Compound  Space group  Functional  Result
Ni₃Zn  Pm3̄m  DFT-r2SCAN  volume of the unit cell (Z = 1) 44.08 Å³
Sn₅Ge₃Te₄  Cm  rVV10  volume of the unit cell (24 atoms) 825.5 Å³
Sc₂Te₃ (scandium(III) telluride)  P3̄1m  r2SCAN+rVV10  volume of the unit cell (Z = 4) 598.6 Å³; volume per atom 29.93 Å³
LiCdInSe₃  P1  DFT-r2SCAN  volume of the unit cell 162.6 Å³; number of formula units Z 1; volume per atom 27.09 Å³